DFT results

Formula; Symmetry; System; Functional; Result
Sc3Rh2In3; P-62m, hexagonal; -; r²SCAN; "Sc-site V_zz 3.78 ×10²¹ V/m²; EFG asymmetry parameter η at the Sc site 0.22; Sc quadrupolar coupling constant C_Q (absolute value) 20.1 MHz; max. NQR freq. (Sc) 4.29 MHz; Rh-site V_zz 8.08 ×10²¹ V/m²; EFG asymmetry parameter η at the Rh site 0.00"
scandium(III) telluride; R-3m, rhombohedral; temperature: 1200; PET-MAD corrected by r2SCAN, by classical dynamics at 300 K; linear expansion coefficient α at 300 K from MD with a DFT-corrected force field 18.0 ×10⁻⁶ K⁻¹
Ag2TiV2Se6; C2/m, monoclinic; -; r²SCAN; "Ag 4d partial density of states at the Fermi level per eV per Ag atom 0.024; Ti 3d partial density of states at the Fermi level per eV per Ti atom 0.052; V 3d partial density of states at the Fermi level per eV per V atom 0.63; Se 4p partial density of states at the Fermi level per eV per Se atom 0.12"
LaBrI2; Cmcm, orthorhombic; -3% isotropic strain within the (010) plane; TASK; calculated direct band gap 3.302 eV